Calculated properties

compound, space group, functional, "highest vibration at Γ, without the longitudinal shift, in HSE06 [cm⁻¹]", "share of the strongest infrared line in the strength of all, in HSE06 [%]", strength of the strongest infrared line in HSE06 [km/mol per formula unit], strength per volume of all the infrared lines in HSE06 [km/mol per Å³], frequency of the strongest infrared line in HSE06 [cm⁻¹]
tetragonal In2SbAs, I-42d, HSE06+D3, 230, 33, 232, 5.79, 212